1. Y$_{4}$Sb$_{2}$Te (I$\bar{4}$2d): r²SCAN+rVV10 resistivity times mean free path along worst axis 35.6 ×10⁻¹⁶ Ω m², spin polarisation of current -30 %
2. Am(HF)(BF$_{4}$)$_{2}$F (P2$_{1}$/m): DFT (r2SCAN) energy above hull 0.0 meV/atom, cohesive energy 4.99 eV/atom, density 4.46 g/cm³, formation energy with spin-orbit coupling -3.155 eV/atom
3. Ti$_{3}$GeO$_{8}$ (Cmmm): DFT (r2SCAN) shear modulus 125 GPa, Young's modulus 320 GPa
4. BeHg$_{3}$S$_{2}$Se$_{2}$ (Fmm2), +2% biaxial strain in the (001) plane, other dimensions held: DFT (r2SCAN) lowest optical phonon at the zone centre (negative if imaginary) 22.43 cm⁻¹